Compound & Symmetry & Method & Result \\
\hline
Ba2Ge2S3Se3 & C2/m & rev-vdW-DF2 & unit cell volume 493.4 Å³; number of formula units Z 2 \\
MnV2O5 & Cmcm & HSE06 & unit cell volume (Z = 4) 363.2 Å³ \\